Formula & Space group & Theory & Density of states at the Fermi energy [per eV per atom] \\
\hline
BaSrFeO4 & Cmcm & r²SCAN+U & 0.081 \\
VMoAs4 & Cm & r²SCAN & 0.27 \\
Pt3ZnB & C2/m & r²SCAN & 0.29 \\
Nb3Fe8Ga & R3m & r²SCAN & 0.79 \\
LaScTaIr2 & I-4m2 & r²SCAN & 0.71 \\
La2NiZnC & P4/mmm & r²SCAN & 0.75 \\
HfPd6Sn & P4/mmm & r²SCAN & 0.19 \\
Ca2MgNi2 & C2/c & r²SCAN & 0.45 \\
Sc2AlSi2 & P4/mbm & r²SCAN & 0.31 \\
Zr10Ge7 & P-31m & r²SCAN & 0.46 \\
La3Ir2Zn3 & Cmcm & r²SCAN & 0.70 \\
Cu2PdSi & I-4m2 & r²SCAN & 0.37 \\
Y2MnC4 & P-1 & r²SCAN & 0.26 \\
ScCo2B2C & I4/mmm & r²SCAN & 0.34 \\
Sc2Rh4Ir2B & I4/mmm & r²SCAN & 0.49 \\
Na2Sc2Sb2O & I4/mmm & r²SCAN & 0.046 \\
MgZrCu2 & P63/mmc & r²SCAN & 0.52 \\
MgPd12Bi3 & P4/mmm & r²SCAN & 0.25 \\
FeCoGaAl & I-4m2 & r²SCAN & 0.25 \\
Ti5TaPt2 & P-4m2 & r²SCAN & 0.72 \\
Ba3PtAu & C2/m & r²SCAN & 0.62 \\
Pr2Ni12As7 & P-6 & r²SCAN & 0.46 \\
Ti4C2BiAs & P-6m2 & r²SCAN & 0.51 \\
Ru2FeAl & P4/mmm & r²SCAN & 0.66 \\